| formula | symmetry | theory | unit cell volume [Å³] | number of atoms in the cell |
|---|---|---|---|---|
| SrSn$_{5}$Te$_{6}$ | No. 12 | r2SCAN | 803.9 | 24 |